Crystal	Symmetry	System	Method	Remark	Result
AlMoB MAB phase	-	p-type carriers	r2SCAN+SOC	The undoped crystal's own electrons and holes change the coefficient by 10 μV/K or more up to 10²¹ per cm³ at 300 K, up to 10²¹ at 600 K and up to 10²¹ at 900 K, and the second set's often at heavier doping and lower temperature too. Those values, of which some even have their sign reversed, hang on the overlap, and on giving electrons and holes the same relaxation time. r2SCAN can close a real gap. HSE06 gives these bands no gap	absolute Seebeck coefficient S(T = 900 K) at doping level N = 1e+18 cm⁻³ -15 uV/K; absolute Seebeck coefficient S(T = 900 K) at doping level N = 1e+19 cm⁻³ -15 uV/K; absolute Seebeck coefficient S(T = 900 K) at doping level N = 1e+20 cm⁻³ -14 uV/K; absolute Seebeck coefficient S(T = 900 K) at doping level N = 1e+21 cm⁻³ -4 uV/K
BiTl3Cs2	C2/c	-	r²SCAN	-	magnitude of the Bi quadrupole coupling constant 368 MHz; highest nuclear quadrupole resonance frequency of bismuth 58.5 MHz
TiSi	Cmcm	dilute As solute	r²SCAN	it replaces Si; with a chemical potential of -0.54 eV for the replaced atom	heat of solution ΔH_sol from the pure element -0.20 eV
Mg3CaSiN4	I41/a	Mg-site vacancy (V_Mg), 16f site at (0.02, 0.09, 0.06), most favorable growth conditions for the defect	r2SCAN with HSE06 band edges	-	formation energy with the Fermi level at midgap 2.69 eV
Ga3La2Ca	P4/mmm	+2.4% uniaxial deformation along [001], cell otherwise fixed	HSE06	without LO-TO splitting	highest-frequency Γ mode without LO–TO splitting 168 cm⁻¹
IrTi3Sr4O12	P4/m	(001)-oriented surface, Sr2O2-terminated, with TiIrO4 beneath, from the bulk band edges	r²SCAN	-	E_vac − E_CBM 2.4 eV
Sn5Al2La5	C2/m	-	r²SCAN	-	spectral reflectance R(λ) at 450 nm 48 %; spectral reflectance R(λ) at 550 nm 49 %; spectral reflectance R(λ) at 633 nm 51 %; spectral reflectance R(λ) at 650 nm 51 %
AuY6P2Se3	C2/m	-	r²SCAN	-	L* 55; a* 8; b* (CIELAB color) -1; C*ab 8
Cd2Zn2SSe2Te	Amm2	-	HSE06	-	theoretical energy band gap 1.3 eV
α-NaNH2	Fddd	-	r²SCAN	-	highest phonon frequency ω_max 3457 cm⁻¹
ZnBa4O	Cmcm	-	GGA-PBEsol	-	electronic density of states near the Fermi level (within about 0.4 eV) 0.946 states/eV per atom
CdC4HO4N3·2H2O	P21/c	-	r2SCAN+U, scaled to measurement	-	Eem(Mn²⁺) from r²SCAN+U 1.71 eV
PuPS4	P-1	-	r2SCAN+rVV10	-	magnetic polarization J 0.40 T
CoSmSb2	P4/nmm	-	r²SCAN	-	abs(ms) on Co (SOC, no 4f moments) 1.37 Bohr magnetons
Mn2CuRb3Br9	P-3m1	-	r2SCAN+U+rVV10	-	mean atoms-in-molecules (AIM) basin volume for Rb 28.3 Å^3; mean atoms-in-molecules (AIM) basin volume for Cu 11.7 Å^3; mean atoms-in-molecules (AIM) basin volume for Mn 11.7 Å^3; mean atoms-in-molecules (AIM) basin volume for Br 34.6 Å^3
silver nitrite (AgNO2)	Imm2	-	r2SCAN and r2SCAN+rVV10	-	optical dielectric constant 4.15; refractive index (RI) 2.04; optical birefringence 0.512; reflectance in the transparent region below the gap 0.117; electronic contribution to the polarizability 6.26 Å³ per formula unit; highest longitudinal-optic (LO) polar mode frequency 1350 cm⁻¹
TaAlSe4	P2/m	-	HSE06+D3(BJ)	-	theoretical energy band gap 0.0 eV
NpYLi2S4	P2/m	-	r²SCAN	-	convex hull distance ΔE_hull 22 meV per atom; cohesive energy (E_coh) 4.94 eV atom⁻¹; D_calc 4.60 g/cm3; spin-orbit-corrected formation energy per atom -1.980 eV atom⁻¹
BiCuCa	Pnma	-	BLYP	-	theoretical energy band gap 0.0 eV
C10H28ClN5O11S	C2	-	r2SCAN+rVV10 shifted to the HSE06 gap	-	long-wavelength refractive index 1.58; optical dielectric constant 2.50; n(589 nm) 1.59; long-wavelength refractive-index anisotropy 0.089; optical birefringence at 589 nm 0.095; Abbe's number 66
PuSI	Pmmn	-	r2SCAN+rVV10	-	convex hull distance ΔE_hull 42 meV per atom; cohesive energy (E_coh) 4.53 eV atom⁻¹; D_calc 6.22 g/cm3; spin-orbit-corrected formation energy per atom -1.749 eV atom⁻¹
Zr4HfO	C2/c	(10-1)-oriented surface	r2SCAN+rVV10	-	E_surf 2.3 J/m^2
CuCo4Nb3Ti2Ge5	C2	-	r²SCAN	-	lattice thermal conductivity κa at room temperature from r2SCAN BTE calculations 17.92 W/m-K; κ_lat,b (300 K, BTE, r2SCAN) 19.41 W/m-K; c-axis lattice thermal conductivity at room temperature from the Boltzmann transport equation with r2SCAN 17.91 W/m-K; Λ at κ_cum/κL = 0.5 (r2SCAN phonon BTE, 300 K) 68.3 nm; average LTC at room temperature excluding isotope scattering, from r2SCAN Boltzmann transport calculations 19.28 W/m-K; Γ_4ph/Γ_total of heat-carrying phonons at room temperature (r2SCAN, BTE) 2.8 %
Zr3NiO	Cmcm	-	PBEsol+DMFT	-	long-time d-shell moment in the paramagnet (maximum over sites) 0.040 Bohr magnetons; largest instantaneous d-electron local moment 1.059 Bohr magnetons; quasi-particle mass in units of the bare band mass 1.057
a-Hf25.8Al6.3La2.8O65.2	-	-	r2SCAN+rVV10	a learned potential made the glass	harmonic specific heat at 100 K 0.124 J g⁻¹ K⁻¹; harmonic specific heat at 150 K 0.185 J g⁻¹ K⁻¹; harmonic specific heat at 200 K 0.235 J g⁻¹ K⁻¹; harmonic specific heat at 250 K 0.272 J g⁻¹ K⁻¹; harmonic specific heat at room temperature 0.300 J g⁻¹ K⁻¹; harmonic specific heat at 400 K 0.336 J g⁻¹ K⁻¹
Al2ZnY2	C2/m	-	r²SCAN	-	4d-projected electron count per Y site in the occupied bands 2.1; yttrium 4d band centre (filled states only, Fermi level at zero) -1.61 eV; 3d-projected electron count per Zn site in the occupied bands 9.9; zinc 3d band centre (filled states only, Fermi level at zero) -7.34 eV; 3p-projected electron count per Al site in the occupied bands 2.6; aluminum 3p band centre (filled states only, Fermi level at zero) -2.01 eV
Al4PdLa	Cmcm	-	r²SCAN	-	magnitude of the Pd quadrupole coupling constant 31.8 MHz; highest nuclear quadrupole resonance frequency of palladium 8.58 MHz
YZnAsO	R-3m	-	r²SCAN	-	electron effective mass in the ab plane 0.72 m₀; electron effective mass along c 0.85 m₀
AuBiS2	R-3m	-	LDA	-	lowest ω_opt(Γ) (< 0 if imaginary) 44.62 cm⁻¹
PtRhFeV	Pmmm	-	r2SCAN+rVV10	doubtful	net magnetization 0.4 Bohr magnetons per atom
RbCaH2F	P4/mmm	+1.6% uniaxial strain along [100], other dimensions held	DSH	-	theoretical Eg (direct) 6.179 eV
Ca2O2Cl3	C2/m	-	r²SCAN	-	Vzz at the Ca nucleus 2.87 ×10²¹ V/m²; quadrupole asymmetry parameter for calcium 0.50; magnitude of the Ca quadrupole coupling constant 2.83 MHz; highest nuclear quadrupole resonance frequency of calcium 0.591 MHz; Vzz at the O nucleus 22.0 ×10²¹ V/m²; quadrupole asymmetry parameter for oxygen 0.99